First-principles data

## CsTmBeSe3 (space group P21/m)
r2SCAN+rVV10 results
distance between the nearest beryllium and selenium atoms: 2.20 Å
distance between the nearest thulium and selenium atoms: 2.77 Å
distance between the nearest cesium and selenium atoms: 3.56 Å

## TbTmO2(OH)2 (space group Pm)
DFT (r2SCAN) results
distance between the nearest oxygen and hydrogen atoms: 0.96 Å
distance between the nearest thulium and oxygen atoms: 2.23 Å
distance between the nearest terbium and oxygen atoms: 2.27 Å

## BaPt3Ga4 (space group P4/mmm)
DFT (r2SCAN) results
distance between the nearest platinum and gallium atoms: 2.54 Å
distance between the nearest barium and platinum atoms: 3.42 Å

## Ca6Br5Cl7 (space group Amm2)
r2SCAN+rVV10 results
distance between the nearest calcium and chlorine atoms: 2.72 Å
distance between the nearest calcium and bromine atoms: 2.86 Å

## aluminum oxide bromide (space group Pca21)
r2SCAN+rVV10 results
distance between the nearest aluminum and oxygen atoms: 1.79 Å
distance between the nearest aluminum and bromine atoms: 2.23 Å

## Ni2SiAs (space group Pbca)
DFT (r2SCAN) results
distance between the nearest nickel and silicon atoms: 2.28 Å
distance between the nearest nickel and arsenic atoms: 2.32 Å

## MnNi3 (space group I4/mmm)
DFT (r2SCAN) results
distance between the nearest manganese and nickel atoms: 2.50 Å
closest Ni–Ni contact distance: 2.50 Å

## ordered Cs1.5Na0.5USe3 (space group C2/m)
r2SCAN+rVV10 results
distance between the nearest uranium and selenium atoms: 2.85 Å
distance between the nearest sodium and selenium atoms: 3.04 Å
distance between the nearest cesium and selenium atoms: 3.48 Å